Hf4NiN2 [Cmcm, #63], (1 3 0) surface plane; the study of adsorption in HSE06 (starting from r²SCAN's structures); E_ad of H using HSE06 -1.26 eV; E_ad of S using HSE06 -3.72 eV; HSE06 adsorption energy difference ΔE_H* − ΔE_S* 2.46 eV